r²SCAN run on Au₃AgSn₃ (No. 148) finished: density of electronic states g(E) within roughly 0.4 eV on either side of the Fermi level = 0.339 states/eV per atom
HISS run on CoGe2 (Cmce) finished: density of electronic states g(E) within roughly 0.4 eV on either side of the Fermi level = 0.226 states/eV per atom
r²SCAN run on Cu₃PS₄ (No. 215), Sᵢ (q = 0), supercell of 32 atoms finished: density of electronic states g(E) within roughly 0.4 eV on either side of the Fermi level = 0.371 states/eV per atom
r²SCAN run on zircon-type LuCrO₄, moments aligned ferromagnetically finished: density of electronic states g(E) within roughly 0.4 eV on either side of the Fermi level = 0.346 states/eV per atom, spin polarisation in the vicinity of the Fermi level = 99.95 %, largest local magnetic moment (spin contribution) = 1.032 μB